DFT results

According to DFT-r2SCAN, a (111)-oriented ordered Hf0.5Zr0.5CoSb surface (P-4m2) (no spin) (remark: may be polar) has a specific surface energy of 2.1 J/m².
According to DFT-r2SCAN, a (12-2)-oriented Ni6Pt5 surface (P1) has a specific surface energy of 1.8 J/m².